crystal	symmetry	functional	result
Tl3Mg2SbS6	C2/m	r²SCAN shifted to the HSE06 gap	refractive index at long wavelengths 3.02; electronic permittivity 9.10; refractive index at 589 nm 3.07; birefringence at long wavelengths 0.546; birefringence at 589 nm 0.107; onset of direct absorption at 1 per μm 0.64 eV
K(O2)F2	C2/m	r²SCAN+rVV10 shifted to the HSE06 gap	refractive index at long wavelengths 1.95; electronic permittivity 3.82; refractive index at 589 nm 2.60; birefringence at long wavelengths 1.235; birefringence at 589 nm 2.430; onset of direct absorption at 1 per μm 2.36 eV
Na2MoF5	C2/c	r²SCAN+U shifted to the HSE06 gap	refractive index at long wavelengths 1.47; electronic permittivity 2.15; refractive index at 589 nm 1.48; birefringence at long wavelengths 0.022; birefringence at 589 nm 0.021; Abbe number 57
Rb4SnO3	Cc	r²SCAN+rVV10 shifted to the HSE06 gap	refractive index at long wavelengths 1.88; electronic permittivity 3.55; refractive index at 589 nm 2.02; birefringence at long wavelengths 0.042; birefringence at 589 nm 0.075; onset of direct absorption at 1 per μm 2.85 eV
LiCoRuF6	P-31c	r²SCAN+U shifted to the HSE06 gap	refractive index at long wavelengths 1.65; electronic permittivity 2.73; refractive index at 589 nm 1.68; birefringence at long wavelengths 0.020; birefringence at 589 nm 0.020; onset of direct absorption at 1 per μm 2.82 eV
Er6IrI10	P-1	r²SCAN+rVV10 shifted to the HSE06 gap	refractive index at long wavelengths 2.79; electronic permittivity 7.77; refractive index at 589 nm 2.67
dichlorodifluoromethane	Fdd2	r²SCAN+rVV10 shifted to the HSE06 gap	refractive index at long wavelengths 1.55; electronic permittivity 2.40; refractive index at 589 nm 1.56; birefringence at long wavelengths 0.107; birefringence at 589 nm 0.114; Abbe number 66
Ba3U2PuO9	Cm	r²SCAN+U shifted to the HSE06 gap	refractive index at long wavelengths 2.13; electronic permittivity 4.54; refractive index at 589 nm 2.34; birefringence at long wavelengths 0.035; birefringence at 589 nm 0.059; onset of direct absorption at 1 per μm 2.25 eV
tetragonal strontium nickel molybdate	-	r²SCAN+U shifted to the HSE06 gap	refractive index at long wavelengths 2.26; electronic permittivity 5.11; refractive index at 589 nm 2.37; birefringence at long wavelengths 0.003; birefringence at 589 nm 0.009; Abbe number 15
CaMn2Cl6	C2/m	r²SCAN+U+rVV10 shifted to the HSE06 gap	refractive index at long wavelengths 1.77; electronic permittivity 3.13; refractive index at 589 nm 1.79; birefringence at long wavelengths 0.036; birefringence at 589 nm 0.038; Abbe number 42
C18H14N2	P21	r²SCAN+rVV10 shifted to the HSE06 gap	refractive index at long wavelengths 1.96; electronic permittivity 3.86; refractive index at 589 nm 2.10; birefringence at long wavelengths 0.622; birefringence at 589 nm 0.861; onset of direct absorption at 1 per μm 3.16 eV
SrHf4(PO4)6	R-3	r²SCAN shifted to the HSE06 gap	refractive index at long wavelengths 1.64; electronic permittivity 2.70; refractive index at 589 nm 1.66; birefringence at long wavelengths 0.013; birefringence at 589 nm 0.013; Abbe number 60